According to r2SCAN+rVV10 shifted to the HSE06 gap, SrCaCe2As4 (P2/m) has a long-wavelength refractive index of 3.67, a high-frequency relative permittivity of 13.5, an optical constant n at 589 nm of 3.19, a birefringence in the long-wavelength limit of 0.419, an optical anisotropy Δn (589 nm) of 0.291 and a direct-transition absorption onset at α = 1 × 10⁴ cm⁻¹ of 1.20 eV.